Simulation summary

r2SCAN+rVV10 run on amorphous Hf0.86Zr0.14O2 (remark: a learned potential made the glass) finished: gravimetric density = 9.001 g/cm3, Young's modulus = 151.532 GPa, mean cation coordination number = 6.505, mean bond length = 2.110 Å, per-atom formation energy = -3.725 eV per atom
r²SCAN run on CaRu4B4 (space group P42/n) finished: volumetric mass density = 7.30 g/cm3, E_hull (compound itself excluded from the hull) = 16 meV per atom, cohesive energy per atom = 6.18 eV per atom, DOS at EF = 0.81 per eV per atom
r²SCAN run on cubic Al12CaBa8GeO24 (space group Pm-3m) finished: volumetric mass density = 3.54 g/cm3, cohesive energy per atom = 5.95 eV per atom
HSE run on orthorhombic AuRb4I2Cl (space group Cmmm) finished: volumetric mass density = 3.656 g/cm3, avg. NN distance rNN = 3.554 Å
r²SCAN run on triclinic VLaN3 (space group P1) finished: volumetric mass density = 5.98 g/cm3, E_hull (compound itself excluded from the hull) = 52 meV per atom, cohesive energy per atom = 5.85 eV per atom
r²SCAN run on cubic CdNaP (space group F-43m) finished: volumetric mass density = 4.274 g/cm3, avg. NN distance rNN = 2.759 Å, lattice parameter along the a axis = 6.371 Å, mean distance between the phosphorus site and the 8 closest atoms = 2.759 Å
r2SCAN+rVV10 run on amorphous Ga0.53In0.26Zn0.21O1.395 (remark: a learned potential made the glass) finished: gravimetric density = 5.769 g/cm3, Young's modulus = 107.578 GPa, mean cation coordination number = 4.785, mean bond length = 1.991 Å, per-atom formation energy = -1.863 eV per atom
r²SCAN run on triclinic SnZr4Hf6O21 (space group P-1) finished: volumetric mass density = 8.13 g/cm3, E_hull (compound itself excluded from the hull) = 34 meV per atom, cohesive energy per atom = 7.47 eV per atom
r²SCAN run on HfTiGe2Se8 (space group I-4) finished: volumetric mass density = 6.253 g/cm3, avg. NN distance rNN = 2.474 Å, lattice parameter along the a axis = 6.215 Å, c-axis lattice parameter = 13.80 Å, average distance d_avg from Hf to the 8 nearest atoms = 2.784 Å, average distance d_avg from Ti to the 8 nearest atoms = 2.739 Å
r²SCAN run on tetragonal InMgBa6 (space group I4/mmm) finished: volumetric mass density = 3.71 g/cm3
GGA-PBEsol run on rhombohedral ordered ZnSe0.5Te0.5 (space group R3m) finished: volumetric mass density = 5.569 g/cm3, avg. NN distance rNN = 2.503 Å, lattice parameter along the a axis = 4.146 Å, c-axis lattice parameter = 40.54 Å, mean distance between the zinc site and the 4 closest atoms = 2.539 Å
r2SCAN+rVV10 run on amorphous Al0.62Si0.3Ba0.08OxNy (N/(N+O) = 0.34) (remark: a learned potential made the glass) finished: specific mass = 3.28 g/cm3